Within r²SCAN, BaIn4 (I4/mmm) is found to have a 50 K vibrational entropy of 54.5 J/(mol K), a 100 K vibrational entropy of 119.0 J/(mol K), a 200 K vibrational entropy of 199.0 J/(mol K), a 298 K vibrational entropy of 247.5 J/(mol K), a 600 K vibrational entropy of 334.0 J/(mol K) and a 1000 K vibrational entropy of 397.5 J/(mol K).
TiV2Mn (Immm) was studied in r²SCAN, where its convex hull distance ΔE_hull equals 54 meV per atom, its E_coh per atom equals 4.38 eV per atom, its density of states at the Fermi level equals 1.00 per eV per atom, its bare electronic specific heat coefficient γ equals 9.44 mJ/(mol K²) and its volumetric mass density equals 6.45 g/cm3.
Co3Sn3As4 (C2/c) was studied in PET-MAD, harmonic, at constant volume, on a structure that the potential relaxed and DFT didn't, where its MLIP harmonic CV(298 K) equals 233 J/(mol K).
Sc8Rh (I4/mmm) was studied in r²SCAN, where its convex hull distance ΔE_hull equals 120 meV per atom, its E_coh per atom equals 4.32 eV per atom, its density of states at the Fermi level equals 1.01 per eV per atom, its bare electronic specific heat coefficient γ equals 21.51 mJ/(mol K²) and its volumetric mass density equals 3.72 g/cm3.
LaNi3B (Imma) was studied in r²SCAN, where its convex hull distance ΔE_hull equals 0.0 meV per atom, its E_coh per atom equals 5.25 eV per atom, its density of states at the Fermi level equals 0.52 per eV per atom, its bare electronic specific heat coefficient γ equals 6.15 mJ/(mol K²) and its volumetric mass density equals 7.55 g/cm3.
Within PBEsol+DMFT, Ti2NbZn (I4/mmm) is found to have a linear specific heat coefficient γ of 13.572 mJ/(mol K²).
Within r²SCAN, Sr3Cu4Al4 (I-43m) is found to have a convex hull distance ΔE_hull of 78 meV per atom, an E_coh per atom of 3.42 eV per atom, a density of states at the Fermi level of 0.97 per eV per atom, a bare electronic specific heat coefficient γ of 25.3 mJ/(mol K²) and a volumetric mass density of 4.36 g/cm3.
Y5Ru2O12 (C2/m) was studied in r²SCAN, where its 50 K vibrational entropy equals 15 J/(mol K), its 100 K vibrational entropy equals 74 J/(mol K), its 200 K vibrational entropy equals 220 J/(mol K), its 298 K vibrational entropy equals 353 J/(mol K), its 600 K vibrational entropy equals 640 J/(mol K) and its 1000 K vibrational entropy equals 872 J/(mol K).